| Formula | Symmetry | Theory | Unit cell volume (24 atoms) [Å³] |
|---|---|---|---|
| RbAu3S2 | C2/m | PBE | 714.7 |